Compound & Symmetry & System & Functional & Remark & Result \\
\hline
Ca3Ir4Si4 & I-43m & (100) surface, ending in 2 Ir over 2 Si & r2SCAN & - & workfunction 4.94 eV \\
MAX-phase AlNTi₂ & - & +1% biaxial strain in the (0001) plane, other dimensions held & r2SCAN & - & lowest q = 0 optical phonon frequency ν_opt (minus sign if imaginary) 106.6 cm^-1 \\
FeRh₉Zn₂ & P4/mmm & - & r2SCAN & - & EFG Vzz (Fe) -0.30 ×10²¹ V/m²; asymmetry parameter η of the Fe EFG tensor 0.00; EFG Vzz (Zn) 0.19 ×10²¹ V/m²; asymmetry parameter η of the Zn EFG tensor 0.00; magnitude of e²qQ/h at the Zn site 0.559 MHz; highest zero-field quadrupole resonance frequency of the Zn nuclei 0.168 MHz \\
Y3AuAl3 & C2/m & - & r2SCAN & metallic, and in good metals electrons carry most of the heat & bulk-to-shear modulus ratio 1.78; longitudinal sound velocity 4.96 km/s; shear-wave speed cs 2.81 km/s; Debye velocity 3.12 km/s; Debye temperature θD 325 K; glass limit of κ_lat 0.72 W m⁻¹ K⁻¹ \\